DFT-PBE run on W3Al10Si2 (space group Cm) finished: unit-cell volume (30 atoms) = 470.4 Å³, volume per atom = 15.68 Å³
OFR2 run on PdGeSi (space group I4mm) finished: unit-cell volume (6 atoms) = 93.97 Å³